When KLaTe4 [P4/nbm] is calculated with r2SCAN+rVV10, the distance to the next valence band is 0.45 eV.
When LiNiScSn [No. 216] is calculated with r²SCAN, the distance to the next valence band is 0.25 eV.
We ran r²SCAN on Li2SrCrN3 [Pbca] and found that its distance to the next valence band is 0.00 eV.
We ran r2SCAN+rVV10 on Ag2ZnI4 (silver tetraiodozincate) [No. 31] and found that its distance to the next valence band is 0.00 eV.
We ran r²SCAN on O6Rb2UZr [No. 225] and found that its distance to the next valence band is 0.00 eV.
When CH5PO3N2 [P-1] is calculated with r2SCAN+rVV10, the distance to the next valence band is 0.00 eV.
We ran r2SCAN+rVV10 on AgNbBr6 [R-3] and found that its distance to the next valence band is 0.12 eV.
We ran r2SCAN+rVV10 on In2AlSb3 [I-4m2] and found that its distance to the next valence band is 0.00 eV.
We ran r2SCAN+rVV10 on C2H3CuO2 [P21/m] and found that its distance to the next valence band is 0.00 eV.
When Mg6ZrS8 [Fm-3m] is calculated with r²SCAN, the distance to the next valence band is 0.00 eV.
We ran r²SCAN on Li2PrDyO2Se2 [P4mm] and found that its distance to the next valence band is 0.00 eV.
When S2SnSr2Te2 [No. 11] is calculated with r2SCAN+rVV10, the distance to the next valence band is 0.55 eV.
We ran r2SCAN+rVV10 on C17H16N2O3 [No. 2] and found that its distance to the next valence band is 0.11 eV.
We ran r2SCAN+rVV10 on Sc2Te3 [P21/m] and found that its distance to the next valence band is 0.00 eV.
When C15H13N5O [P-1] is calculated with r2SCAN+rVV10, the distance to the next valence band is 0.01 eV.
We ran r²SCAN on C [Fd-3m] and found that its distance to the next valence band is 0.00 eV.